{"formula": "SrMg4AgZn2", "sg": "R-3m", "xc": "r2SCAN", "bare plasma frequency ωpl [eV]": 5.41, "√⟨v_F²⟩ [×10⁵ m/s]": 8.10, "product of electrical resistivity ρ and carrier mean free path λ [×10⁻¹⁶ Ω m²]": 14.4, "minimum unscreened plasma frequency [eV]": 3.44, "largest principal plasma frequency [eV]": 6.17, "ρ0λ along the best axis [×10⁻¹⁶ Ω m²]": 11.7}